PBEsol predicts that orthorhombic BaCaNb2O6 (Amm2, no. 38) has a unit cell volume of 262.0 Å³ and a number of formula units Z of 2.

r2SCAN gives tetragonal SrMn2Sb2 (I4/mmm, no. 139) a unit cell volume of 265.5 Å³, a number of formula units Z of 2 and a volume per atom of 26.55 Å³.

SevenNet-0 (machine-learned potential) gives rhombohedral Pb2NI (R-3m, no. 166) a unit cell volume (hexagonal axes) of 324.4 Å³ and a number of atoms in the cell of 12.

SCAN gives A15 Cr3Ir a unit cell volume (Z = 2) of 101.6 Å³.

SCAN+rVV10 predicts that tetragonal SrMg6Y (P4/mmm, no. 123) has a unit cell volume (Z = 1) of 217.8 Å³.

vdW-DF-C09 predicts that trigonal Rb2HfF6 (rubidium hexafluorohafnate(IV)) (P-3m1, no. 164) has a unit cell volume (Z = 1) of 146.1 Å³.

r2SCAN gives Pd8PbH4 (I4/mmm) a unit cell volume (Z = 2) of 303.2 Å³.

WC gives monoclinic Ag2Ga2STe3 (C2, no. 5) a unit cell volume of 443.5 Å³ and a number of atoms in the cell of 16.

rev-vdW-DF2 predicts that trigonal Mo2NbSe2Te4 (P3m1, no. 156) has a unit cell volume of 223.6 Å³, a number of formula units Z of 1 and a volume per atom of 24.84 Å³.

PBEsol predicts that Mn3CuN (P-4m2) has a unit cell volume of 52.59 Å³, a number of formula units Z of 1 and a volume per atom of 10.52 Å³.

PBEsol predicts that rhombohedral HfAlS2 (R-3m, no. 166) has a unit cell volume (hexagonal axes, 12 atoms) of 237.8 Å³ and a volume per atom of 19.81 Å³.

r2SCAN gives orthorhombic Ca2AgAu (Amm2, no. 38) a unit cell volume (Z = 2) of 207.2 Å³.

PBEsol predicts that orthorhombic CdSn2O5 (Cmcm, no. 63) has a unit cell volume (32 atoms) of 452.1 Å³.

MACE-MPA-0 (machine-learned potential) predicts that cubic ZrAuCuAl (F-43m, no. 216) has a unit cell volume of 269.8 Å³, a number of formula units Z of 4 and a volume per atom of 16.86 Å³.

LDA gives cubic SnS2 (tin(IV) sulfide) (Fd-3m, no. 227) a unit cell volume of 1072 Å³ and a number of formula units Z of 16.

r2SCAN gives rhombohedral Ge2TeSe (R-3m, no. 166) a unit cell volume (hexagonal axes) of 292.6 Å³, a number of atoms in the cell of 12 and a volume per atom of 24.38 Å³.